RbPuGeS4 (P-1) by r²SCAN+rVV10 → formation energy -1.4 eV per atom
La2ScIn2 (P4/mbm) by r²SCAN → formation energy -0.5 eV per atom
hexagonal yttrium disilicide by BLYP → formation energy -0.3 eV per atom
LaFeRuGe2 (I-4m2), spin polarization neglected by r²SCAN → formation energy -0.5 eV per atom
Ba3Sr2CaO6 (C2/m) by r²SCAN → formation energy -2.9 eV per atom
AgCoF3 (P-1) by r²SCAN+U → formation energy -1.8 eV per atom
LiAgSn2F10·2H2O (P1) by r²SCAN → formation energy -2.1 eV per atom
Pd5BiAs (P4/mmm) by r²SCAN → formation energy -0.3 eV per atom